Crystal & Symmetry & Functional & Remark & Result \\
\hline
tetragonal CoCu$_{2}$Al$_{3}$ & P4/mmm & PBEsol & - & net moment per formula unit 0.43 μB \\
monoclinic CuCdGaS$_{3}$ & Cc & r2SCAN+rVV10 & - & magnetic moment 0.00 μB/formula unit \\
cubic Ni$_{3}$Si$_{7}$ & Im$\bar{3}$m & r²SCAN & - & net moment per formula unit 0.00 μB \\
trigonal ZrCrN$_{2}$ & P$\bar{3}$m1 & HSEsol & not the ground state & net moment m per formula unit 2.59 μB \\
orthorhombic PuSi & Pnma & r²SCAN & - & magnetic moment 5.92 μB/formula unit \\
Ta2VTe4 & C2/m & r²SCAN & - & net magnetic moment 0.00 μB/formula unit \\
monoclinic SrBiI & P2$_{1}$/m & r2SCAN+rVV10 & - & magnetic moment 0.00 μB/formula unit \\
rhombohedral Gd$_{2}$Pd$_{6}$Si & R$\bar{3}$m & r²SCAN & - & magnetic moment per formula unit 14.30 μB \\
TiV2O4 & Imma & PBEsol & - & total magnetic moment per formula unit 0.00 μB \\
Bi3FeMo2O12 & C2/c & r2SCAN+U & in its own antiferromagnetic order & magnetic moment 0.00 μB per formula unit \\
rhombohedral Ag$_{2}$Zn(CO$_{3}$)$_{2}$ & R$\bar{3}$ & r²SCAN & - & total spin moment per formula unit 0.00 μB \\
tetragonal SrCaO$_{2}$ & I4$_{1}$/amd & r2SCAN+rVV10 & - & net moment 0.00 μB/formula unit \\
Ti2Ni3Bi3 & Imm2 & r2SCAN+rVV10 & - & net magnetic moment 0.00 μB/formula unit \\
monoclinic RbLiBa$_{2}$Th$_{4}$CO$_{3}$F$_{12}$ & C2/m & r2SCAN+rVV10 & - & total spin moment per formula unit 0.00 μB \\
rhombohedral Zr$_{5}$C$_{3}$Sb$_{2}$ & R$\bar{3}$m & r²SCAN & - & net moment m per formula unit 0.00 μB \\
1T-TiSe$_{2}$ & - & optB86b-vdW & - & total magnetic moment per formula unit 0.00 μB \\
rutile PdO$_{2}$ & - & r²SCAN & the magnetic order is undecided & net magnetisation 0.14 μB per formula unit \\
SiSeS & P21/c & optB86b-vdW & - & total magnetic moment per formula unit 0.00 μB \\
CoRh2Pd2 & I4/mmm & PBEsol & another spin order may be lower & net moment 2.40 μB/formula unit \\
cubic TiCrNiAl & F$\bar{4}$3m & r²SCAN & another spin order may be lower & magnetic moment 5.0 μB/formula unit \\
trigonal YRuSiO$_{6}$ & P$\bar{3}$1c & r²SCAN & - & net moment m per formula unit 0.00 μB \\
monoclinic GdMoO$_{4}$Cl & C2/m & PBE & - & total magnetic moment 0.00 μB per formula unit \\
Hf2Zr3VN6 & P-62m & PBEsol & another spin order may be lower & total magnetic moment 0.51 μB/formula unit \\
AlW2O6 & P42/mnm & r²SCAN & - & total spin moment 0.00 μB per formula unit \\